Simulation summary

Formula; Symmetry; Theory; Conventional cell volume [Å³]; Number of formula units Z
MoLuO4; No. 15; r²SCAN; 282.7; 4